DFT results

Within r²SCAN, La<sub>2</sub>InCu (Fm-3m, no. 225) (at the lattice parameters of La<sub>2</sub>AgCu) is found to have a mean density of states in a window of roughly ±0.2 eV centred on E<sub>F</sub> of 0.986 states/eV per atom and an average Fermi velocity of 2.764 10⁵ m/s.
HfRhNiCu (Pmmm) (+1.6% biaxial strain in the (001) plane, other dimensions held) was studied in GAM, where its mean density of states in a window of roughly ±0.2 eV centred on E<sub>F</sub> equals 0.320 states/eV per atom, its average Fermi velocity equals 2.906 10⁵ m/s, its energy relative to the unstrained structure equals 7.474 meV atom⁻¹ and its half-trace of the in-plane stress tensor (compression negative) equals 5.357 GPa.
Within LDA (VWN), ZrPdCuIn (F-43m) is found to have a mean density of states in a window of roughly ±0.2 eV centred on E<sub>F</sub> of 0.406 states/eV per atom and an average Fermi velocity of 4.630 10⁵ m/s.
RuCuAl<sub>6</sub> (Cmmm, no. 65) was studied in r²SCAN, where its mean density of states in a window of roughly ±0.2 eV centred on E<sub>F</sub> equals 0.364 states/eV per atom.
Within N12, a (110)-oriented surface of RuCuZn<sub>2</sub> (Fm-3m, no. 225) (t<sub>film</sub> = 4.2 Å) is found to have a mean density of states in a window of roughly ±0.2 eV centred on E<sub>F</sub> of 0.637 states/eV per atom.
VRuCuZn (F-43m, no. 216) was studied in optB88-vdW, where its mean density of states in a window of roughly ±0.2 eV centred on E<sub>F</sub> equals 0.977 states/eV per atom, its average Fermi velocity equals 2.835 10⁵ m/s, its spin polarization around the Fermi energy equals 18.02 % and its largest single-site spin moment (m<sub>max</sub>) equals 0.696 Bohr magnetons.
Cu<sub>2</sub>Cd<sub>2</sub>SSe<sub>3</sub> (Cmmm, no. 65) (at the lattice parameters of Cu<sub>2</sub>Ge<sub>2</sub>SSe<sub>3</sub>) was studied in GGA-PBEsol, where its mean density of states in a window of roughly ±0.2 eV centred on E<sub>F</sub> equals 0.464 states/eV per atom.
Within r²SCAN, the (110) surface of Rh7In3 (C2/m) (7.7 Å film) is found to have a mean density of states in a window of roughly ±0.2 eV centred on E<sub>F</sub> of 1.000 states/eV per atom.
Within r²SCAN, Y3Fe2Mg (P4/mmm) (remark: doubtful: it relaxed to a cell whose proportions differ from the given one's by over 8%) is found to have a mean density of states in a window of roughly ±0.2 eV centred on E<sub>F</sub> of 0.915 states/eV per atom, a spin polarization around the Fermi energy of -15.91 %, a G<sub>VRH</sub> of 30.88 GPa, a Young's modulus E in the Hill approximation of 77.03 GPa, a single-crystal elastic constant C11 of 93.54 GPa and a single-crystal elastic constant C12 of 40.40 GPa.
Within rev-vdW-DF2, Fe<sub>2</sub>C (I4/mcm, no. 140) is found to have a mean density of states in a window of roughly ±0.2 eV centred on E<sub>F</sub> of 0.922 states/eV per atom, a spin polarization around the Fermi energy of -31.31 % and a largest single-site spin moment (m<sub>max</sub>) of 1.655 Bohr magnetons.
MnGa (P2<sub>1</sub>3, no. 198) (under 10 GPa pressure) was studied in GGA-PBEsol, where its mean density of states in a window of roughly ±0.2 eV centred on E<sub>F</sub> equals 0.806 states/eV per atom, its spin polarization around the Fermi energy equals -15.96 % and its largest single-site spin moment (m<sub>max</sub>) equals 1.723 Bohr magnetons.
Within HSE, LaOs2Zn2C (P4/mmm) is found to have a mean density of states in a window of roughly ±0.2 eV centred on E<sub>F</sub> of 0.415 states/eV per atom, a G<sub>VRH</sub> of 100.2 GPa, a Young's modulus E in the Hill approximation of 252.2 GPa, a single-crystal elastic constant C11 of 397.5 GPa, a single-crystal elastic constant C12 of 102.9 GPa and a single-crystal elastic constant C13 of 92.78 GPa.
Fe<sub>2</sub>PtAlC (P4/mmm, no. 123) (at the lattice parameters of Fe<sub>2</sub>NiAlC) was studied in r²SCAN, where its mean density of states in a window of roughly ±0.2 eV centred on E<sub>F</sub> equals 0.540 states/eV per atom, its spin polarization around the Fermi energy equals -30.17 % and its largest single-site spin moment (m<sub>max</sub>) equals 1.892 Bohr magnetons.
V<sub>2</sub>Ni<sub>2</sub>PtPd (Pmm2, no. 25) (-1.5% (100) biaxial strain, out-of-plane dimension fixed) was studied in r2SCAN+SOC, where its mean density of states in a window of roughly ±0.2 eV centred on E<sub>F</sub> equals 0.783 states/eV per atom, its energy relative to the unstrained structure equals 10.29 meV atom⁻¹ and its half-trace of the in-plane stress tensor (compression negative) equals -8.903 GPa.
Within sX-LDA, LiPd<sub>2</sub>Sb (Fm-3m, no. 225) is found to have a mean density of states in a window of roughly ±0.2 eV centred on E<sub>F</sub> of 0.300 states/eV per atom and an average Fermi velocity of 10.68 10⁵ m/s.
Within r2SCAN+rVV10, hexagonal ZrO ([0001]–[1-100] shear strain: +1.8%) is found to have a mean density of states in a window of roughly ±0.2 eV centred on E<sub>F</sub> of 0.029 states/eV per atom, an energy relative to the unstrained structure of 1.852 meV atom⁻¹ and a σ<sub>shear</sub> of 2.580 GPa.
A (110)-oriented surface of CuInSn (F-43m, no. 216) (t<sub>film</sub> = 8.9 Å) was studied in GGA-PBEsol (remark: doubtful), where its mean density of states in a window of roughly ±0.2 eV centred on E<sub>F</sub> equals 0.325 states/eV per atom.
C54 TiSi<sub>2</sub> (Fddd, no. 70) (uniaxial strain ε = +1.2% along [100]) was studied in TM, where its mean density of states in a window of roughly ±0.2 eV centred on E<sub>F</sub> equals 0.360 states/eV per atom, its energy relative to the unstrained structure equals 1.921 meV atom⁻¹ and its tension-positive uniaxial stress equals 3.928 GPa.
ZrMo2B2 (I4/mmm) (on the lattice of ZrV2B2) was studied in GGA-PBEsol, where its mean density of states in a window of roughly ±0.2 eV centred on E<sub>F</sub> equals 0.289 states/eV per atom, its polarization-averaged intraband plasma energy equals 6.547 eV, its free-carrier plasma energy in the ab plane equals 6.719 eV, its intraband plasma frequency ω<sub>p</sub> (E ∥ c) equals 6.187 eV, its direction-averaged resistivity scaling figure of merit (ρ<sub>0λ</sub>) equals 9.622 10⁻¹⁶ Ω m² and its in-plane ρλ product equals 9.431 10⁻¹⁶ Ω m².
The (110) surface of BaSrAl2 (Cmcm) (13.1 Å film) was studied in r2SCAN+rVV10, where its mean density of states in a window of roughly ±0.2 eV centred on E<sub>F</sub> equals 0.903 states/eV per atom.
TiGe2 (P6222) was studied in HISS, where its mean density of states in a window of roughly ±0.2 eV centred on E<sub>F</sub> equals 0.333 states/eV per atom.
NiMo5 (Cmmm) was studied in GGA-PBEsol, where its mean density of states in a window of roughly ±0.2 eV centred on E<sub>F</sub> equals 1.256 states/eV per atom, its G<sub>VRH</sub> equals 70.13 GPa, its Young's modulus E in the Hill approximation equals 193.0 GPa, its Poisson's ratio (Voigt–Reuss–Hill average) equals 0.376, its longitudinal sound velocity v<sub>l</sub> (polycrystalline) equals 5.895 km/s and its speed of sound (shear waves, polycrystal) equals 2.628 km/s.
Ta<sub>3</sub>ZrVN<sub>5</sub> (P3m1, no. 156) (at the lattice parameters of Ta<sub>3</sub>NbVN<sub>5</sub>) was studied in GGA-PBEsol, where its mean density of states in a window of roughly ±0.2 eV centred on E<sub>F</sub> equals 0.222 states/eV per atom.
Within HSE, the (10-10) surface of Ni3Au2CuSn6 (P-31m) (6.1 Å film) is found to have a mean density of states in a window of roughly ±0.2 eV centred on E<sub>F</sub> of 0.383 states/eV per atom.